Computed values

rhombohedral Mo6 Nb1 (R$\bar{3}$m)
functional: r²SCAN
bulk modulus B: 258 GPa

InGa4Bi (P6/mmm)
functional: r²SCAN
unscreened free-electron (Drude) plasma energy: 7.31 eV
minimum unscreened plasma energy over polarizations: 6.48 eV
lowest plasmon energy: 13.29 eV
LSPR quality factor −ε′/ε″ (λ = 633 nm): 0.67
solar absorptance of an opaque sample: 20 %
daylight transmittance of a 10 nm film: 11 %

cubic silver tetracyanoborate (P$\bar{4}$3m)
functional: r²SCAN
pressure derivative of the highest mode frequency: 11.9 cm-1/GPa
mode Grüneisen parameter γ of the highest optical phonon: 0.19
lowest mode Grüneisen constant from 50 cm-1 upwards: -1.15
bulk modulus: 37 GPa

Ca3ScSe4 (Cmmm)
functional: r²SCAN
Ca 3d projected DOS at the Fermi level (states/eV per Ca atom): 0.23
Sc 3d projected DOS at the Fermi level (states/eV per Sc atom): 1.52
Se 4p projected DOS at the Fermi level (states/eV per Se atom): 0.034

film of NaF(100) on KAlF$_{4}$(001)
functional: r2SCAN+rVV10
W$_{sep}$: 0.194 J/m^2
minimum distance across the interface d$_{min}$: 2.83 Å
interfacial dipole: 0.624 eV

Cd2V2O7 (C2/m), at 300 K
functional: r²SCAN
lattice thermal conductivity along the a axis: 2.8 W/m-K
lattice thermal conductivity along [010]: 2.2 W/m-K
lattice thermal conductivity along the c axis: 2.7 W/m-K

AgNi2IO6 (R3)
functional: PBEsol
remark: not the ground state
total magnetic moment per atom: 0.40 μB/atom

hexagonal Hf1 Ti1 Zr1 (P$\bar{6}$m2)
functional: r²SCAN
EFG V$_{zz}$ (Hf): -5.04 ×10²¹ V/m²
(V$_{xx}$ − V$_{yy}$)/V$_{zz}$ at the Hf site: 0.00
Hf NQCC (absolute value): 411 MHz
highest ν$_{NQR}$(Hf): 88.1 MHz
EFG V$_{zz}$ (Zr): -3.64 ×10²¹ V/m²
(V$_{xx}$ − V$_{yy}$)/V$_{zz}$ at the Zr site: 0.00